Calculated properties

| Formula | Symmetry | System | Theory | Remark | Result |
|---|---|---|---|---|---|
| CsNi10Sn2Te4 | P4/mmm | - | r2SCAN+rVV10 | - | shear modulus 22 GPa; tensile modulus 55 GPa |
| Mg3WO6 | P21/c | - | r2SCAN | - | cohesive energy including spin-orbit coupling 5.69 eV/atom |
| SrLa2Si6ON10 | P4bm | - | fully quasi-harmonic phonons in HSE06 (with r2SCAN's k-mesh correction) | - | HSE06 fully quasi-harmonic mean linear CTE at 300 K 3.6 ppm/°C |
| Ba2WS5 | I4mm | holes | r2SCAN + spin-orbit coupling | The undoped crystal's own electrons and holes change the coefficient by 10 μV/K or more up to 10¹⁸ per cm³ at 600 K and up to 10¹⁹ at 900 K, and the second set's often at heavier doping and lower temperature too. Those values hang on the gap, and on giving electrons and holes the same relaxation time. r2SCAN usually makes a gap too narrow. HSE06 gives these bands a gap of 1.20 eV | (PF/τ)_max (600 K, abs(S) ≥ 100 μV/K) 16 ×10¹⁰ W/(m K² s) |